Zn2TeS (P-4m2) / PET-MAD-S 1.6 (machine-learned potential) / ΔH_mix relative to ZnTe (F-43m) and ZnS (F-43m) 65.29 meV per atom